According to r2SCAN, Nd2Ir2O7 [Fd-3m] has a Curie Weiss temperature without 4f moments of 64 K.